formula & symmetry & method & mean distance from the Ni site to its 6 nearest neighbours [Å] \\
\hline
H$_{2}$NiO$_{2}$ & C2/m & rev-vdW-DF2 & 2.071 \\